Compound & Symmetry & Method & Remark & Result \\
\hline
Nb(110) [Im3̄m] deposited on InPO₄(112) [Cmcm] & - & r2SCAN+rVV10 & this method failed a lab check: work of separation & work of separation 2.34 J/m² \\
Cu5(NH3)4(CN)6 & P21/c & r2SCAN+rVV10 & - & effective density of valence states at 300 K 4.2e+20 per cm³; distance to the next valence band of its spin 0.00 eV \\
MnAmSbO6 & P-31c & r2SCAN+U & - & effective density of valence states at 300 K 4.6e+20 per cm³; distance to the next valence band of its spin 0.01 eV; distance to the valence top of the other spin 2.24 eV \\
KPr(SO4)2 & P-1 & HSE06 & 4f levels left out & calculated band gap 7.48 eV \\